Computed values

YSc(BO$_3$)$_2$ in R$\bar{3}$ by r2SCAN → vibrational free energy (50 K) 97 meV/atom, vibrational free energy (100 K) 96 meV/atom, vibrational free energy (200 K) 89 meV/atom, vibrational free energy (298 K) 76 meV/atom, vibrational free energy (600 K) 7 meV/atom, vibrational free energy (1000 K) -136 meV/atom
ZnTiN2 in I-42d, electrons by HSE06 + SOC → Seebeck coefficient at 900 K (doping 1e+18 per cm³) -586 μV/K, Seebeck coefficient at 900 K (doping 1e+19 per cm³) -389 μV/K, Seebeck coefficient at 900 K (doping 1e+20 per cm³) -200 μV/K, Seebeck coefficient at 900 K (doping 1e+21 per cm³) -63 μV/K
film of neodymium nitride (100) on rhombohedral alumina (11$\bar{2}$3) by r2SCAN+rVV10 with HSE06 band edges (remark: 4f levels left out) → valence offset (film less substrate) 3.08 eV, conduction offset (film less substrate) -4.62 eV
Ca$_2$BiTaO$_6$ in C2/m by PBEsol → mean distance from the Ca site to its 5 nearest neighbours 2.369 Å
SiO$_2$ in I$\bar{4}$2d by r2SCAN → density 2.23 g/cm³, energy above competing phases 6 meV/atom, cohesive energy 6.47 eV/atom; vs observed: SiO2 (hexagonal): density 2650 kg/m³ (298 K); SiO2 (α-quartz, P3221): cohesive energy 1859 kJ/mol (298 K, enthalpy of atomisation from thermochemical data)
Pd$_{15}$P$_2$ in R$\bar{3}$ by r2SCAN → resistivity at 300 K (a) 19 μΩ cm, resistivity at 300 K (c) 20 μΩ cm
Mg$_5$ZnSe in P4/mmm by SevenNet-l3i5 (machine-learned potential) → shear modulus (Hill average) 12.89 GPa, Young's modulus (Hill average) 35.37 GPa, elastic constant C11 56.22 GPa, elastic constant C12 40.90 GPa, elastic constant C13 36.08 GPa, elastic constant C33 77.34 GPa
Au(111) on BN(110) (zinc blende structure) by r2SCAN+rVV10 (remark: this method failed its lab check) → work of separation 0.57 J/m², work of adhesion (at most twice the metal's surface energy) 0.57 J/m², contact angle 122 degrees; vs observed: Au on BN (cubic): work of adhesion 0.189 J/m² (polycrystal, liquid metal, high pressure high temperature contact, from solidified droplets, wetting angle)
Rb$_3$OI in P6$_3$/mmc by r2SCAN + SOC → valence spin splitting 0.00 meV, valence spin splitting coefficient α 0.00 eV Å, conduction spin splitting 0.00 meV, conduction spin splitting coefficient α 0.00 eV Å
SrBi2Al2O7 in R32, Ge substituting for Al, 1 in 8 by LDA (remark: doubtful: it includes the strain energy of another functional's geometry) → substitution energy 4.6 eV
WCoNi$_2$ in I$\bar{4}$m2 by r2SCAN → mean Bader charge (W) 0.76 e, mean Bader charge (Co) -0.16 e, mean Bader charge (Ni) -0.30 e
Co2Au2InSb in P-6m2 by SevenNet-l3i5 (machine-learned potential) → formation energy 0.2 eV per atom
C4H10N4O2 in P-1 by r2SCAN+rVV10 → formation energy -0.4 eV per atom
Rb$_6$Ba$_4$Cu$_{12}$Se$_{13}$ in Im$\bar{3}$ by r2SCAN+rVV10 → nearest neighbours (Cu–Se) 2.38 Å, nearest neighbours (Ba–Se) 3.25 Å, nearest neighbours (Rb–Se) 3.38 Å
RuSbAs in P2$_1$/c by r2SCAN → nearest neighbours (Ru–As) 2.49 Å, nearest neighbours (Ru–Sb) 2.61 Å
Sc$_4$NiPdCu$_2$ in R$\bar{3}$m by r2SCAN → resistivity times mean free path along worst axis 9.35 ×10⁻¹⁶ Ω m²
Sr$_3$PbO$_4$ in Amm2, (100) in-plane biaxial strain of +3% by r2SCAN (remark: without LO-TO splitting) → highest zone-center phonon 308 cm⁻¹
In$_3$AlP$_3$As in Amm2 by PBEsol → lowest optical phonon at the zone centre (negative if imaginary) 49.19 cm⁻¹
Hf$_3$Zr$_3$In$_2$ in Pmmm by r2SCAN → states at the Fermi level per eV per atom of its element (Hf 5d) 0.80, states at the Fermi level per eV per atom of its element (Zr 4d) 0.85, states at the Fermi level per eV per atom of its element (In 5s) 0.016, states at the Fermi level per eV per atom of its element (In 5p) 0.21
Rb2PbNb2O7 in Imm2 by r2SCAN shifted to the HSE06 gap → onset of direct absorption at 1 per μm 4.49 eV, calculated onset above band gap 0.64 eV, onset of direct absorption at 10 per μm 5.06 eV, direct absorption at 589 nm 0.00 per μm, efficiency of an ideal solar cell 0.5 μm thick by direct absorption 0.0 %
Ti$_5$Si$_2$C$_3$ in R$\bar{3}$m by PBEsol → magnetic moment 0.0 μB per atom
ZnFeRhO4 in Imma by r2SCAN+U → field gradient Vzz (Rh) -1.75 ×10²¹ V/m², field gradient's asymmetry (Rh) 0.40
LuCoPb in P63/mmc by r2SCAN → density 12.42 g/cm³, mean distance to the nearest neighbour 2.788 Å, lattice constant a 4.558 Å, lattice constant c 6.556 Å, mean distance from the Co site to its 7 nearest neighbours 2.899 Å
Ca$_2$AgBiS$_4$ in Fmm2 by r2SCAN → bulk modulus 53 GPa
CaSi$_2$B$_2$O$_8$ in P$\bar{1}$ by r2SCAN → gap slope with pressure 3.0 meV/GPa, calculated gap slope with log volume -0.49 eV, calculated least direct gap slope with log volume -0.97 eV, hydrostatic bulk modulus 162 GPa; vs observed: CaSi2B2O8 (danburite, Pnma): bulk modulus 113.6 GPa (single crystal, 298 K, pressure derivative fixed at 4, single-crystal X-ray diffraction)
CaY$_4$Cu$_5$ in P4/mmm by r2SCAN → states at the Fermi level per eV per atom of its element (Ca 3d) 0.52, states at the Fermi level per eV per atom of its element (Y 4d) 0.77, states at the Fermi level per eV per atom of its element (Cu 3d) 0.089
BaO3 in P-421m, (201) surface by r2SCAN → surface energy 0.8 J/m²
Mg$_6$Rh in Cmcm, compare: elements by PBEsol → volume in PBEsol 20.17 Å³ per atom, formation energy in PBEsol -0.176 eV per atom
Ca$_2$RhZn$_6$ in R$\bar{3}$m by r2SCAN → formation energy -0.3 eV per atom
Ca$_2$ZnO$_3$ in Cmc2$_1$ by r2SCAN → shear modulus 32.5 GPa, Young's modulus 88.1 GPa, Poisson ratio 0.36, density 3.65 g/cm³, hydrostatic bulk modulus 99.7 GPa, universal anisotropy index 2.1
CaCO$_3$ in P321 by r2SCAN → electron Frohlich coupling 6.56, mean longitudinal polar phonon 50 meV
Lu$_3$Fe$_2$Si$_3$ in Cmcm by r2SCAN → shear modulus 83 GPa, Young's modulus 196 GPa